First-principles data

Cr2GaGe (Cmcm) by r2SCAN -> ΔEf 0.04 eV/atom